First-principles data

1. TiMn<sub>4</sub>Mo<sub>5</sub> (P4/mmm): PBEsol+DMFT (remark: doubtful: the result may owe much to the strain of another method's geometry) Sommerfeld coefficient γ 120.8 mJ/(mol K²)
2. LaSbO<sub>4</sub> (I4<sub>1</sub>/a): r2SCAN lowest zone-center optical phonon frequency (negative if imaginary) 82.31 cm-1, mean coefficient of linear thermal expansion at T = 300 K 4.081 10⁻⁶/K, mean Gruneisen parameter ⟨γ⟩ (300 K) 0.654, C<sub>p</sub> at 300 K 117.30 J/(mol K), entropy S at T = 298.15 K 133.62 J/(mol K)
3. spinel CdIn2O4 (Fd-3m): r2SCAN constant-volume heat capacity at 50 K 28.0 J/(mol K), constant-volume heat capacity at 100 K 63.0 J/(mol K), constant-volume heat capacity at 200 K 115.5 J/(mol K), constant-volume heat capacity at 298 K 141.4 J/(mol K), constant-volume heat capacity at 600 K 165.2 J/(mol K), constant-volume heat capacity at 1000 K 170.8 J/(mol K)
4. Fe<sub>5</sub>Ir<sub>6</sub>Ga (C2/m): PBEsol+DMFT (remark: not the ground state) Sommerfeld coefficient γ 91.58 mJ/(mol K²)
5. NaTiNbSe<sub>4</sub> (Cm): r2SCAN E<sub>hull</sub> 59 meV atom⁻¹, cohesive energy 4.40 eV/atom, density of states at the Fermi energy 0.24 per eV per atom, γ<sub>bare</sub> 3.92 mJ/(mol K²), mass density 4.83 g/cm^3
6. Sr<sub>4</sub>O<sub>3</sub> (P4/nmm): PET-MAD, harmonic, at constant volume, on a structure that the potential relaxed and DFT didn't lattice specific heat C<sub>v</sub> at 298 K (harmonic phonons, ML potential) 159.6 J/(mol K)
7. ZrAgPdAu (Pmmm): PBEsol+DMFT Sommerfeld coefficient γ 6.892 mJ/(mol K²)
8. CsCl-type FeV, (001) in-plane biaxial strain of -3%, no out-of-plane cell relaxation: PBEsol+DMFT Sommerfeld coefficient γ 23.28 mJ/(mol K²)